- orthorhombic Ca₃CrN₃ (010) surface (No. 63), Ca-terminated, with Ca₂N₃ beneath: r2SCAN (remark: The ionisation energy lies outside the usual range, so it may be wrong) directionally averaged tensile surface stress 1.4 N/m
- monoclinic palladium diselenide (100) surface, Se-terminated, with Pd beneath: r2SCAN directionally averaged tensile surface stress 2.4 N/m